{"compound": "ZrRhGe", "space_group": "#189", "method": "r2SCAN", "4d-projected local density of states at the Fermi level per eV per zirconium atom": 0.90, "4d-projected local density of states at the Fermi level per eV per rhodium atom": 0.76, "4s-projected local density of states at the Fermi level per eV per germanium atom": 0.032, "4p-projected local density of states at the Fermi level per eV per germanium atom": 0.22}
{"compound": "Ca3Ni3Ga8", "space_group": "#71", "method": "r2SCAN", "3d-projected local density of states at the Fermi level per eV per calcium atom": 0.25, "3d-projected local density of states at the Fermi level per eV per nickel atom": 0.49, "4s-projected local density of states at the Fermi level per eV per gallium atom": 0.030, "4p-projected local density of states at the Fermi level per eV per gallium atom": 0.28}
{"compound": "AgGa6Al2", "space_group": "P-6m2", "method": "r2SCAN", "4d-projected local density of states at the Fermi level per eV per silver atom": 0.063, "4s-projected local density of states at the Fermi level per eV per gallium atom": 0.12, "4p-projected local density of states at the Fermi level per eV per gallium atom": 0.29, "3p-projected local density of states at the Fermi level per eV per aluminum atom": 0.25}
{"compound": "YPt2Ge", "space_group": "#62", "method": "r2SCAN", "4d-projected local density of states at the Fermi level per eV per yttrium atom": 0.40, "5d-projected local density of states at the Fermi level per eV per platinum atom": 0.16, "4s-projected local density of states at the Fermi level per eV per germanium atom": 0.029, "4p-projected local density of states at the Fermi level per eV per germanium atom": 0.27}